At the r²SCAN level, CrRh9Ir2 in P4/mmm, #123 shows an energy of formation of -0.1 eV/atom.
According to r²SCAN, CoVWN4 in C2221, #20 (remark: the magnetic order is undecided) has a largest atomic moment of 2.18 μB, a magnetisation of 0.31 T and a size of the spin polarisation at Fermi level of 44 %.
At the r2SCAN+SOC level, a MgCu2SiSe3Te(010) slab in Cm, #8 (16.3 Å thick film) shows a surface energy of 0.5 J/m2.
At the PET-MAD-S 1.6 (machine-learned potential) level, NaGaPH in P3m1 shows a lowest optical phonon at the zone centre (negative if imaginary) of 113.8 cm⁻¹.
At the r2SCAN+rVV10 level, HfSeS on ZrS2 shows a binding energy of 13.56 meV/Å², a spacing of 3.322 Å and an interface dipole of -0.031 eV.
At the r²SCAN level, CuIn4Sb4S in R3m, #160 shows a lowest optical phonon at the zone centre (negative if imaginary) of -98.86 cm⁻¹.
According to HSE06 + SOC, the AlAs/Ga0.5625Al0.4375As heterojunction on a (001) GaAs substrate has an electron barrier from the first layer into the second of 0.278 eV, a hole barrier from the first layer into the second of -0.334 eV, a calculated first layer's gap of 1.971 eV and a calculated second layer's gap of 1.916 eV.
According to SevenNet-l3i5 (machine-learned potential), VPb2 in Fddd has a lowest optical phonon at the zone centre (negative if imaginary) of 41.51 cm⁻¹.
At the r2SCAN with HSE06 band edges level, a N dopant on an O site (N(O)) in Ba2CaPd3O6 in Fmmm, #69 (Wyckoff position 16m at (0, 0.12, 0.19), chemical-potential limit giving the lowest defect formation energy) shows a formation energy with Fermi level in mid gap of 2.94 eV.
At the r²SCAN level, Hf3CBi in Cmcm, #63 shows a mean Bader basin volume (Hf) of 16.0 Å³, a mean Bader basin volume (C) of 14.9 Å³ and a mean Bader basin volume (Bi) of 31.1 Å³.
According to r2SCAN + SOC, hole carriers in Cu2CdSiSe2S2 in Fmm2, #42 (remark: The undoped crystal's own electrons and holes change the coefficient by 10 μV/K or more up to 10¹⁸ per cm³ at 900 K, and the second set's often at heavier doping and lower temperature too. Those values hang on the gap, and on giving electrons and holes the same relaxation time. r2SCAN usually makes a gap too narrow. HSE06 gives these bands a gap of 1.86 eV) has a highest power factor over relaxation time (300 K) of 31 ×10¹⁰ W/(m K² s), a highest power factor over relaxation time (600 K) of 67 ×10¹⁰ W/(m K² s) and a highest power factor over relaxation time (900 K) of 84 ×10¹⁰ W/(m K² s).
According to r2SCAN+rVV10, ordered Ba0.25Sr0.75O in Pm-3m, #221 has a hole mass (harmonic mean over directions) of 0.880 m_e.
According to r2SCAN+U+rVV10, CsRbMn2Cl6 in P63/mmc, #194 has an energy above hull of 0.0 meV/atom and a density of 3.36 g/cm³.
At the r²SCAN level, HfZrN in P2/m, #10 shows a density of 9.851 g/cm³, a mean distance to the nearest neighbour of 2.257 Å, a mean distance from Hf to its 3 nearest neighbours of 2.246 Å and a mean distance from Zr to its 3 nearest neighbours of 2.292 Å.
At the r2SCAN with HSE06 band edges level, a Ga-on-La antisite (Ga(La)) in NaLaGa4S8 in Fddd, #70 (crystallographic site 8b, atomic coordinates (0.12, 0.12, 0.62)) (remark: further charges may be stable) shows a transition level above valence band (-1/-2) of 1.81 eV and a transition level below conduction band (-1/-2) of 1.41 eV.
At the r2SCAN+rVV10 level, KBaAuS2 in P2/c shows a nearest neighbours (Au–S) of 2.33 Å, a nearest neighbours (K–S) of 3.11 Å and a nearest neighbours (Ba–S) of 3.14 Å.
According to r2SCAN+U, Li6Ni2O7 in P-1 has a distance to the next valence band of 0.23 eV.
At the r2SCAN+rVV10 level, Au(001) on GaN(11−20) (wurtzite structure) (remark: this method failed its lab check) shows a work of separation of 1.46 J/m², a work of adhesion (at most twice the metal's surface energy) of 1.46 J/m² and a contact angle of 87 degrees.
According to r²SCAN, Nb2Ir2GaBi in I-42d, #122 has a nearest neighbours (Nb–Ir) of 2.57 Å, a nearest neighbours (Ir–Ga) of 2.62 Å and a nearest neighbours (Ir–Bi) of 2.72 Å.
At the r2SCAN with HSE06 band edges level, a Se dopant on a P site (Se(P)) in Mg3Si6P8 in P4332, #212 (crystallographic site 24e at (0.11, 0.14, 0.38), synthesis conditions most favoring the defect) shows a formation energy with Fermi level in mid gap of 0.94 eV.
At the r2SCAN+U level, cobalt(II) niobate (CoNb2O6) in C2/m, #12 shows a hole mass (along b) of 9.2 m_e and a hole mass (along a) of 23 m_e.
At the HSE level, Lu3GaO6 in Cmc21, #36 (at 12 GPa) shows a calculated smallest direct gap of 5.459 eV.
At the HSE level, Na4Pu3HfS8 in R-3m, #166 shows a calculated band gap of 0.0 eV.
According to r²SCAN, ZnMnPa2O8 in C2, #5 has a largest spin moment within a sphere of 2.51 μB.
At the r2SCAN+rVV10 level, an AlSb(110)/tetragonal PbTiO3(210) stack shows a shortest distance across of 1.76 Å and an interface dipole of 0.88 eV.
According to r2SCAN+rVV10, C20H12Cl2N2 in P-1 has an electron density of states mass of 10 m_e, an effective density of conduction states at 300 K of 8.3e+20 per cm³, a distance to the next conduction band of 0.04 eV, a hole mass of 3.0 m_e, a hole density of states mass of 2.7 m_e and an effective density of valence states at 300 K of 1.1e+20 per cm³.
According to r2SCAN+U, CuNiF6 in R-3, #148 has an electrons per atom (filled shells, Cu 3d) of 8.7, a band centre from the valence band top (filled shells, Cu 3d) of -3.01 eV, an electrons per atom (filled shells, Ni 3d) of 7.6, a band centre from the valence band top (filled shells, Ni 3d) of -4.22 eV, an electrons per atom (filled shells, F 2p) of 5.6 and a band centre from the valence band top (filled shells, F 2p) of -1.93 eV.
According to r2SCAN with HSE06 band edges, N on O's site in Rb2Li14Pb3O14 in Immm (site 8l at 0 0.19 0.37) (remark: further charges may be stable) has an emission width at 300 K (hole capture at charge -1) of 0.57 eV.
According to r2SCAN+rVV10, a Cs2TeBr6(100)/Co3O4(100) stack has a work of separation of 0.623 J/m², a shortest distance across of 2.34 Å and an interface dipole of -1.77 eV.
At the r2SCAN+rVV10 level, MnSb3 in Im-3, #204 shows a sizes of spin moments (with spin-orbit coupling, Mn) of 3.69 μB.
At the r²SCAN level, W8AlB3 in P422 (remark: doubtful: the cell and its end members may not have kept one structure) shows an energy of mixing from W2B and W2Al in the I4/mcm structure of 44.13 meV/atom.
At the r2SCAN+rVV10 level, ZrHSeI in R3m shows a gap slope with pressure of -39.5 meV/GPa, a calculated gap slope with log volume of 1.37 eV, a calculated least direct gap slope with log volume of -0.31 eV and a hydrostatic bulk modulus of 34.7 GPa.